YMgRhCu [F-43m]; r2SCAN meta-GGA; average QTAIM atomic volume of Y: 14.6 Å3; average QTAIM atomic volume of Mg: 6.2 Å3; average QTAIM atomic volume of Rh: 29.4 Å3; average QTAIM atomic volume of Cu: 21.6 Å3